DFT results

formula & symmetry & functional & result \\
\hline
TiBiSe$_2$ & C2/c, #15 & r2SCAN & C$_{44}$ 31.8 GPa; C$_{55}$ 8.0 GPa; C$_{66}$ 5.5 GPa; C$_{15}$ 11.0 GPa; C$_{25}$ 2.3 GPa; C$_{35}$ -2.9 GPa \\
SrMgSnP$_2$O$_8$ & P-1, #2 & r2SCAN & C$_{44}$ 23.6 GPa; C$_{55}$ 28.2 GPa; C$_{66}$ 30.0 GPa; C$_{14}$ 1.4 GPa; C$_{15}$ -25.2 GPa; C$_{16}$ 14.9 GPa \\
Zn$_2$Co$_3$Ta & Cmmm, #65 & r2SCAN & C$_{44}$ 117 GPa; C$_{55}$ 114 GPa; C$_{66}$ 53.2 GPa \\
CuK$_2$Sb & Cmcm, #63 & r2SCAN+rVV10 & C$_{44}$ 21.9 GPa; C$_{55}$ 8.0 GPa; C$_{66}$ 3.2 GPa \\
AuPtY$_2$ & P2$_1$/m, #11 & r2SCAN & C$_{11}$ 134 GPa; C$_{12}$ 97.6 GPa; C$_{13}$ 77.0 GPa; C$_{22}$ 138 GPa; C$_{23}$ 81.8 GPa; C$_{33}$ 124 GPa \\
Cr$_4$Y$_3$LaO$_{12}$ & Pm, #6 & r2SCAN+U & C$_{44}$ 116 GPa; C$_{55}$ 118 GPa; C$_{66}$ 92.9 GPa; C$_{15}$ 6.8 GPa; C$_{25}$ -2.3 GPa; C$_{35}$ 1.1 GPa \\
AlF$_3$ & Cmmm, #65 & r2SCAN & C$_{11}$ 94.4 GPa; C$_{12}$ 79.3 GPa; C$_{13}$ 20.7 GPa; C$_{22}$ 230 GPa; C$_{23}$ 35.0 GPa; C$_{33}$ 304 GPa \\
Ga$_3$Os & P4$_2$/mnm, #136 & r2SCAN & C$_{11}$ 240 GPa; C$_{12}$ 97.2 GPa; C$_{13}$ 95.0 GPa; C$_{33}$ 182 GPa; C$_{44}$ 90.5 GPa; C$_{66}$ 95.6 GPa \\
InAu$_2$BaGe & P4/nmm, #129 & r2SCAN & C$_{11}$ 104 GPa; C$_{12}$ 38.7 GPa; C$_{13}$ 60.5 GPa; C$_{33}$ 95.7 GPa; C$_{44}$ 33.8 GPa; C$_{66}$ 21.3 GPa \\
SmNiAs & P-6m2 & r2SCAN & C$_{11}$ 211 GPa; C$_{12}$ 107 GPa; C$_{13}$ 67.2 GPa; C$_{33}$ 149 GPa; C$_{44}$ 59.3 GPa \\
Tm$_4$Te$_4$O$_{26}$S$_4$ & P-1, #2 & r2SCAN & C$_{24}$ -1.6 GPa; C$_{25}$ -3.9 GPa; C$_{26}$ 15.3 GPa; C$_{34}$ -8.2 GPa; C$_{35}$ -4.6 GPa; C$_{36}$ 9.8 GPa \\
Ga$_2$Pd$_7$Sr$_3$ & R-3m, #166 & r2SCAN & C$_{11}$ 145 GPa; C$_{12}$ 63.0 GPa; C$_{13}$ 63.0 GPa; C$_{33}$ 164 GPa; C$_{44}$ 32.9 GPa; C$_{14}$ 8.0 GPa \\